Q: What does r2SCAN+SOC give for InAlN₂ (I4̄2d)?
A: The valence spin splitting is 0.00 meV and the conduction spin splitting is 0.00 meV.

Q: What does r2SCAN+SOC give for C₁₄H₁₁CdClN₄S (P1̄)?
A: The valence spin splitting is 0.00 meV, the valence spin splitting coefficient α is 0.00 eV Å, the conduction spin splitting is 0.00 meV and the conduction spin splitting coefficient α is 0.00 eV Å.

Q: What does r2SCAN+SOC give for Mg₂HfSnO₆ (R3)?
A: The valence spin splitting is 29 meV and the conduction spin splitting is 0.00 meV.

Task: estimate the r2SCAN+SOC result for orthorhombic SrH₂.
Answer: valence spin splitting 0.00 meV, valence spin splitting coefficient α 0.00 eV Å, conduction spin splitting 0.00 meV and conduction spin splitting coefficient α 0.00 eV Å

Task: estimate the r2SCAN+SOC result for HfP₂S₇ (Fddd).
Answer: valence spin splitting 0.00 meV, valence spin splitting coefficient α 0.00 eV Å, conduction spin splitting 0.00 meV and conduction spin splitting coefficient α 0.00 eV Å

Task: estimate the r2SCAN+SOC result for LaCl₂F (C2/c).
Answer: valence spin splitting 0.00 meV, valence spin splitting coefficient α 0.00 eV Å, conduction spin splitting 0.00 meV and conduction spin splitting coefficient α 0.00 eV Å

Q: What does r2SCAN+SOC give for Ca₃SiO₄Cl₂ (P2₁/c)?
A: The valence spin splitting is 0.00 meV, the valence spin splitting coefficient α is 0.00 eV Å, the conduction spin splitting is 0.00 meV and the conduction spin splitting coefficient α is 0.00 eV Å.

Task: estimate the r2SCAN+SOC result for SiH4Se (Amm2).
Answer: valence spin splitting 0.00 meV, conduction spin splitting 0.00 meV and conduction spin splitting coefficient α 0.21 eV Å